{"formula": "Sc₃Co₂Si₄", "sg": "C2/m", "xc": "r2SCAN", "remark": "metallic, and in good metals electrons carry most of the heat", "K/G": 1.57, "vl [km s⁻¹]": 7.47, "transverse elastic wave velocity vt [km s⁻¹]": 4.38, "vm [km s⁻¹]": 4.86, "θ_Debye [K]": 583, "minimum lattice thermal conductivity κ_min [W/(m·K)]": 1.5}
{"formula": "Rb₂CaMgSb₂", "sg": "P4̄m2", "xc": "r2SCAN+rVV10", "K/G": 1.88, "vl [km s⁻¹]": 3.28, "transverse elastic wave velocity vt [km s⁻¹]": 1.83, "vm [km s⁻¹]": 2.04, "θ_Debye [K]": 183, "minimum lattice thermal conductivity κ_min [W/(m·K)]": 0.35}
{"formula": "Pt₃Ag₂Au", "sg": "P3̄m1", "xc": "r2SCAN", "remark": "metallic, and in good metals electrons carry most of the heat", "K/G": 3.49, "vl [km s⁻¹]": 3.92, "transverse elastic wave velocity vt [km s⁻¹]": 1.79, "vm [km s⁻¹]": 2.01, "θ_Debye [K]": 237, "minimum lattice thermal conductivity κ_min [W/(m·K)]": 0.65}
{"formula": "LaYZr₂", "sg": "P4mm", "xc": "r2SCAN", "remark": "metallic, and in good metals electrons carry most of the heat", "K/G": 2.22, "vl [km s⁻¹]": 3.33, "transverse elastic wave velocity vt [km s⁻¹]": 1.77, "vm [km s⁻¹]": 1.98, "θ_Debye [K]": 190, "minimum lattice thermal conductivity κ_min [W/(m·K)]": 0.40}